r2SCAN predicts that Hg4Ra [No. 139] has a number of 5d electrons per mercury atom in filled states of 10 and a Hg 5d-band center vs. EF (occupied states) of -7.42 eV.
r2SCAN predicts that CuZr2Si4 [No. 63] has a number of 4d electrons per zirconium atom in filled states of 3.4, a Zr 4d-band center vs. EF (occupied states) of -2.55 eV, a number of 3d electrons per copper atom in filled states of 9.7, a Cu 3d-band center vs. EF (occupied states) of -3.65 eV, a number of 3p electrons per silicon atom in filled states of 2.8 and a Si 3p-band center vs. EF (occupied states) of -3.45 eV.
r2SCAN predicts that YRhPdAu [Pmmm] has a number of 4d electrons per yttrium atom in filled states of 2.1, an Y 4d-band center vs. EF (occupied states) of -2.81 eV, a number of 4d electrons per rhodium atom in filled states of 8.5, a Rh 4d-band center vs. EF (occupied states) of -1.60 eV, a number of 4d electrons per palladium atom in filled states of 9.3 and a Pd 4d-band center vs. EF (occupied states) of -2.69 eV.
r2SCAN+rVV10 gives C16H40As2N2Se6 [P-1] a number of 4p electrons per arsenic atom in filled states of 2.7, a barycentre of the filled part of the As 4p band referenced to the valence band edge Ev of -3.10 eV, a number of 2p electrons per nitrogen atom in filled states of 2.5, a barycentre of the filled part of the N 2p band referenced to the valence band edge Ev of -7.11 eV, a number of 4p electrons per selenium atom in filled states of 4.3 and a barycentre of the filled part of the Se 4p band referenced to the valence band edge Ev of -1.85 eV.
r2SCAN+U predicts that ScNiLa2O6 [No. 14] has a number of 3d electrons per scandium atom in filled states of 1.2, a barycentre of the filled part of the Sc 3d band referenced to the valence band edge Ev of -2.78 eV, a number of 2p electrons per oxygen atom in filled states of 4.9 and a barycentre of the filled part of the O 2p band referenced to the valence band edge Ev of -2.25 eV.
r2SCAN+U+rVV10 gives CsMnAcBr6 [P-31c] a number of 5p electrons per cesium atom in filled states of 6.0, a barycentre of the filled part of the Cs 5p band referenced to the valence band edge Ev of -6.72 eV, a number of 3d electrons per manganese atom in filled states of 5.2, a barycentre of the filled part of the Mn 3d band referenced to the valence band edge Ev of -2.94 eV, a number of 6d electrons per actinium atom in filled states of 1.6 and a number of 5f electrons per actinium atom in filled states of 0.4.
r2SCAN gives AgTl2NaF6 [No. 146] a number of 2p electrons per fluorine atom in filled states of 5.6 and a barycentre of the filled part of the F 2p band referenced to the valence band edge Ev of -3.29 eV.
r2SCAN gives BiTi2Hf [No. 123] a number of 6p electrons per bismuth atom in filled states of 3.7 and a Bi 6p-band center vs. EF (occupied states) of -3.55 eV.
r2SCAN+rVV10 gives SmCa3Sb3 [No. 9] a number of 5d electrons per samarium atom in filled states of 2.1, a number of 5s electrons per antimony atom in filled states of 1.7, a barycentre of the filled part of the Sb 5s band referenced to the valence band edge Ev of -8.88 eV, a number of 5p electrons per antimony atom in filled states of 4.6 and a barycentre of the filled part of the Sb 5p band referenced to the valence band edge Ev of -2.01 eV.
r2SCAN predicts that Zn5Cu7 [No. 8] has a number of 3d electrons per copper atom in filled states of 9.8, a Cu 3d-band center vs. EF (occupied states) of -3.26 eV, a number of 3d electrons per zinc atom in filled states of 10 and a Zn 3d-band center vs. EF (occupied states) of -7.86 eV.
r2SCAN gives TiHoSi [No. 129] a number of 5d electrons per holmium atom in filled states of 2.1, a Ho 5d-band center vs. EF (occupied states) of -1.86 eV, a number of 3d electrons per titanium atom in filled states of 2.9, a Ti 3d-band center vs. EF (occupied states) of -1.36 eV, a number of 3p electrons per silicon atom in filled states of 3.3 and a Si 3p-band center vs. EF (occupied states) of -2.36 eV.
r2SCAN gives InAg2Nd [No. 225] a number of 5d electrons per neodymium atom in filled states of 2.5, a Nd 5d-band center vs. EF (occupied states) of -2.16 eV, a number of 4d electrons per silver atom in filled states of 9.7, an Ag 4d-band center vs. EF (occupied states) of -4.99 eV, a number of 5s electrons per indium atom in filled states of 1.3 and an In 5s-band center vs. EF (occupied states) of -5.69 eV.
r2SCAN gives Bi2LaNa3S6 [No. 12] a number of 3p electrons per sulfur atom in filled states of 4.9 and a barycentre of the filled part of the S 3p band referenced to the valence band edge Ev of -1.69 eV.
r2SCAN predicts that Pd2LaB2C [No. 139] has a number of 2p electrons per boron atom in filled states of 2.4, a B 2p-band center vs. EF (occupied states) of -4.85 eV, a number of 2p electrons per carbon atom in filled states of 3.3 and a C 2p-band center vs. EF (occupied states) of -4.73 eV.
r2SCAN predicts that K2Sn(NH2)6 [R-3] has a number of 2p electrons per nitrogen atom in filled states of 4.4, a barycentre of the filled part of the N 2p band referenced to the valence band edge Ev of -3.04 eV, a number of 1s electrons per hydrogen atom in filled states of 0.4 and a barycentre of the filled part of the H 1s band referenced to the valence band edge Ev of -5.73 eV.
r2SCAN gives BaIn8 [I4/mmm] a number of 5p electrons per barium atom in filled states of 5.9, a Ba 5p-band center vs. EF (occupied states) of -13.98 eV, a number of 5s electrons per indium atom in filled states of 1.3, an In 5s-band center vs. EF (occupied states) of -4.70 eV, a number of 5p electrons per indium atom in filled states of 1.8 and an In 5p-band center vs. EF (occupied states) of -3.20 eV.